- monoclinic Ag2CO3, holes: HSE06 with spin–orbit coupling Seebeck coefficient S at T = 300 K and doping concentration 1e+18 cm⁻³ 621 μV K⁻¹, Seebeck coefficient S at T = 300 K and doping concentration 1e+19 cm⁻³ 424 μV K⁻¹, Seebeck coefficient S at T = 300 K and doping concentration 1e+20 cm⁻³ 234 μV K⁻¹, Seebeck coefficient S at T = 300 K and doping concentration 1e+21 cm⁻³ 79 μV K⁻¹